cubic manganese aluminum [Pm-3m, no. 221], -1.6% biaxial strain in the (110) plane by DFT (r2SCAN) -> lowest Γ-point phonon frequency excluding acoustic modes (imaginary reported as negative) 307.4 cm-1
IrN2 [P21/c] by DFT (PBEsol) -> lowest Γ-point phonon frequency excluding acoustic modes (imaginary reported as negative) 176.5 cm-1
orthorhombic Al3Ni5 [Cmmm, no. 65], +3% biaxial strain in the (010) plane by DFT (r2SCAN) -> lowest Γ-point phonon frequency excluding acoustic modes (imaginary reported as negative) 109.2 cm-1
Ba2CaSeO6 [Fm-3m] by DFT (r2SCAN) -> lowest Γ-point phonon frequency excluding acoustic modes (imaginary reported as negative) 118.6 cm-1, direction-averaged lattice contribution to the thermal conductivity at room temperature 7.034 W m⁻¹ K⁻¹, directionally averaged lattice thermal conductivity at room temperature without isotope scattering 7.141 W m⁻¹ K⁻¹
wurtzite InAs [P63mc] by DFT (r2SCAN) -> lowest Γ-point phonon frequency excluding acoustic modes (imaginary reported as negative) 42.02 cm-1
trigonal HgCdBeTe3 [P3m1, no. 156] by DFT (PBEsol) -> lowest Γ-point phonon frequency excluding acoustic modes (imaginary reported as negative) 23.06 cm-1, direction-averaged lattice contribution to the thermal conductivity at room temperature 1.869 W m⁻¹ K⁻¹, phonon thermal conductivity perpendicular to the c-axis at room temperature 1.977 W m⁻¹ K⁻¹, lattice thermal conductivity κ_L along c at room temperature 1.653 W m⁻¹ K⁻¹
rhombohedral Ga5PAs3Sb [R3m, no. 160], +2.25% uniaxial strain along [11-20] by DFT (PBEsol) -> lowest Γ-point phonon frequency excluding acoustic modes (imaginary reported as negative) 37.41 cm-1
half-Heusler lithium zinc antimonide by rSCAN -> lowest Γ-point phonon frequency excluding acoustic modes (imaginary reported as negative) 149.3 cm-1
triclinic K2SeSO5 [P1, no. 1] by DFT (PBEsol) -> lowest Γ-point phonon frequency excluding acoustic modes (imaginary reported as negative) 54.48 cm-1, average high-frequency dielectric constant 2.593, direction-averaged n(0) 1.610
hexagonal ZrSrSe2 [P6_3/mmc, no. 194] by SevenNet-l3i5 (machine-learned potential) -> lowest Γ-point phonon frequency excluding acoustic modes (imaginary reported as negative) 53.43 cm-1
trigonal Ti6O [P-31m, no. 162], +2% uniaxial strain along [11-20], other dimensions held by DFT (PBEsol) -> lowest Γ-point phonon frequency excluding acoustic modes (imaginary reported as negative) 143.5 cm-1
Ga3GeCN3 [Pm], on the lattice of Ga3SiCN3 by DFT (PBEsol) -> lowest Γ-point phonon frequency excluding acoustic modes (imaginary reported as negative) 134.5 cm-1, average high-frequency dielectric constant 6.185, direction-averaged n(0) 2.487
CuNbO3 [C2/m], +2% biaxial strain in the (001) plane, other dimensions held by DFT (r2SCAN) -> lowest Γ-point phonon frequency excluding acoustic modes (imaginary reported as negative) 38.17 cm-1
cubic AgPdLuMg [F-43m, no. 216] by SevenNet-0 (machine-learned potential) -> lowest Γ-point phonon frequency excluding acoustic modes (imaginary reported as negative) 67.46 cm-1
orthorhombic Pt5Ru [Cmmm, no. 65] by MACE-MPA-0 (machine-learned potential) -> lowest Γ-point phonon frequency excluding acoustic modes (imaginary reported as negative) 94.87 cm-1
orthorhombic CdCa3O4 [Pmmm, no. 47], -1.5% biaxial strain in the (001) plane, other dimensions held by DFT (r2SCAN) -> lowest Γ-point phonon frequency excluding acoustic modes (imaginary reported as negative) 115.3 cm-1, average high-frequency dielectric constant 3.921, direction-averaged n(0) 1.980